DFT results

At the r²SCAN+rVV10 level, TlCaBr3 (Cmcm) shows an average volume per atom of 32 Å3/atom.

At the r²SCAN+U level, K3Co2O5 (P1) shows an average volume per atom of 17 Å3/atom.

At the r²SCAN, from the optical spectrum level, AuCu3-type YSn3 shows a free-carrier plasma frequency ω_p of 7.66 eV.

According to r²SCAN+rVV10, CsCrCl3 (Pm-3m) has a largest atom-resolved magnetic moment of 3.55 Bohr magnetons, a magnetic polarization J of 0.37 T, a magnitude of the spin polarization at the Fermi level of 100 % and an energy of the lowest non-ferromagnetic order relative to the ferromagnetic state of 34 meV per magnetic atom. In experiments on CsCrCl3 (phase not stated), the ordered moment is 3.2 μB (for Cr, neutron diffraction).

At the r2SCAN meta-GGA level, α-LiAlO2 (R-3m) shows a shear modulus G of 115 GPa and a Young's modulus E of 278 GPa.

According to r²SCAN+rVV10, VReO6 (P1) has an average volume per atom of 13 Å3/atom.

According to r²SCAN+U, Ba4Ni3O9 (P-6m2) has an average volume per atom of 14 Å3/atom.

According to r2SCAN meta-GGA, RbBO2 (Fd-3m) has an ε(0) of 16.

According to HSEsol, AgMg2AlS4 (Pmn2_1) has a calculated VBM–CBM gap of 3.7 eV.

According to PET-MAD-S 1.6 (machine-learned potential), K2WAgCl6 (Fm-3m) (remark: without LO-TO splitting) has a highest Γ-point phonon frequency of 348 1/cm.

At the HSE06 hybrid DFT level, LiZnInP2 (P-4m2) shows a calculated lowest direct bandgap of 1.73 eV.

According to DFT (PBE), CaMgAg (Pnma) has a density of 3.78 g cm⁻³, a formation energy ΔE_cp relative to the most competing phases of -49 meV atom⁻¹, an E_coh of 2.28 eV/atom and a density of states at the Fermi level of 0.54 per eV per atom.

According to a calculation of effective masses (r²SCAN on HSE06+D3's structure, without spin-orbit coupling), SbSCl (Pnma) has an effective hole mass m_h* along the direction of smallest mass of 0.45 m₀, an effective hole mass m_h* along the direction of largest mass of 1.17 m₀, a separation ΔE between the top valence band and the next lower band at the hole band edge of 0.72 eV, a smallest vertical gap to the next band up among states near the conduction band edge of 0.29 eV, a smallest energy separation to the next band among states near the valence band maximum of 0.46 eV and a limited DOS mass of electrons calculated with r2SCAN of 1.22 m₀.

According to r2SCAN meta-GGA, Ru2CuAu (Pmm2) has a largest atom-resolved magnetic moment of 0.45 Bohr magnetons, a magnetic polarization J of 0.00 T, a magnitude of the spin polarization at the Fermi level of 0.0 % and an energy of the lowest non-ferromagnetic order relative to the ferromagnetic state of -1 meV per magnetic atom.

According to DFT (PBE), SrV2P2 (I4/mmm) has a net magnetic moment μ of 0.0 Bohr magnetons per atom.

According to r2SCAN meta-GGA, In2GaAlP4 (Pc) has a high-frequency relative permittivity of 8.83, a lowest optical phonon frequency at Γ of 65 1/cm and a highest zone-centre phonon wavenumber with the longitudinal-optical (LO) correction of 447 1/cm.

According to DFT (PBEsol), LiNO3 (R-3c) has a second-order elastic constant C44 of 20.94 GPa, a highest Gamma-point phonon wavenumber of the calculated cell of 1409 1/cm, a Poisson's ratio (Voigt–Reuss–Hill average) of 0.232, a longitudinal acoustic velocity (polycrystalline average) of 5.821 km/s, a transverse sound velocity v_t of the polycrystalline aggregate of 3.439 km/s and a Debye temperature from elastic constants of 536.5 K.

At the DFT (PBEsol) level, zincblende InP (F-43m) (under 1 GPa pressure) shows a Poisson's ratio (Voigt–Reuss–Hill average) of 0.304, a longitudinal acoustic velocity (polycrystalline average) of 4.863 km/s, a transverse sound velocity v_t of the polycrystalline aggregate of 2.579 km/s and a Debye temperature from elastic constants of 293.6 K. Experiment gives InP (F-43m) at ambient pressure a Poisson's ratio of 0.36 and a longitudinal speed of sound of 4.99 km/s. Experiment gives InP (zincblende, F-43m) at ambient pressure a transverse speed of sound of 3.1 km/s (300 K) and a Debye temperature of 321 K (300 K).

According to r2SCAN meta-GGA, KSnAsTe (Pca2_1) has a net magnetic moment μ of 0.0 Bohr magnetons per atom.

At the r2SCAN meta-GGA level, Li3Mn2Sn2 (Cmmm) shows a net magnetic moment μ of 0.0 Bohr magnetons per atom.

According to DFT (PBEsol), Ag2CuRu (P3m1) has a second-order elastic constant C13 of 100.6 GPa, a second-order elastic constant C33 of 259.1 GPa, a second-order elastic constant C44 of 40.16 GPa, a polarization-averaged intraband plasma energy of 5.982 eV, a bare in-plane plasma frequency ω_p,ab of 6.362 eV and a Drude plasma energy ħω_p along the c axis of 5.140 eV.

According to r2SCAN meta-GGA, LaGaTeO6 (P312) has a net magnetic moment μ of 0.0 Bohr magnetons per atom.

According to r2SCAN meta-GGA, Hg2S (Pn-3m) has a density of 6.457 g cm⁻³, a mean nearest-neighbor separation of 2.625 Å, an a of 6.062 Å and a ⟨d_NN⟩ (Hg site, 2-fold coordination) of 2.625 Å.

According to DFT-LDA, rocksalt PbS ((001)-plane biaxial strain: +3.6%, cell clamped out of plane) has a strain energy of 30.11 meV atom⁻¹ and a ⟨σ_∥⟩ (tension positive) of 5.046 GPa.

According to r²SCAN+rVV10, Tl2TiO3 (P21/m) has a net magnetic moment μ of 0.0 Bohr magnetons per atom.

At the DFT (PBEsol) level, Pb2CdTe3 (P-3m1) shows a bulk modulus B_0 of 48 GPa.

According to HSE06 hybrid DFT, TlBaScBr6 (Pc) has a calculated VBM–CBM gap of 4.0 eV.

According to r²SCAN+U, Rb3Co3F14 (P-1) has a density of 3.87 g cm⁻³ and a formation energy ΔE_cp relative to the most competing phases of 9 meV atom⁻¹.

At the DFT-LDA level, CuGeP2 (I-42d) shows a near-Fermi-level density of states (DOS, window half-width ≈ 0.2 eV) of 0.467 states/eV per atom.

According to r2SCAN meta-GGA, CsGaO2 (I-42d) has a high-frequency relative permittivity of 3.33, a lowest optical phonon frequency at Γ of 68 1/cm and a highest zone-centre phonon wavenumber with the longitudinal-optical (LO) correction of 818 1/cm.

According to r²SCAN+rVV10, AgHg2SbF6 (R-3) has a calculated VBM–CBM gap of 0.0 eV.

According to r2SCAN meta-GGA, Na2HgS2 (Ibam) has an average volume per atom of 24 Å3/atom.